MgAgAl2 (Cmcm)
functional: DFT-r2SCAN
calculated energy gap: 0.00 eV

ScZrNi10 (Pmmm)
functional: DFT-r2SCAN
intraband plasma frequency: 3.94 eV
Fermi velocity v_F (rms): 3.30 ×10⁵ m/s
ρλ: 11.9 ×10⁻¹⁶ Ω m²
smallest principal plasma frequency: 3.64 eV
maximum plasma energy ħω_p: 4.28 eV
best-axis ρλ: 10.0 ×10⁻¹⁶ Ω m²

L10 FePd (P4/mmm), at 300 K
functional: DFT-r2SCAN
remark: metallic, and in good metals electrons carry most of the heat; the lattice part leaves out scattering by electrons, so may be too high
electronic thermal conductivity at 300 K from the Wiedemann–Franz law (PBEsol): 320 W m-1 K-1
phononic part of the thermal conductivity for heat flow along the crystallographic a axis: 9.0 W m-1 K-1
κ_L,b: 9.0 W m-1 K-1
c-axis lattice thermal conductivity: 7.1 W m-1 K-1

monoclinic Ti-Ni compound Ti₂Ni₇ (C2/m)
functional: BLYP
N(E) within ~0.2 eV of E_F: 0.972 states/eV per atom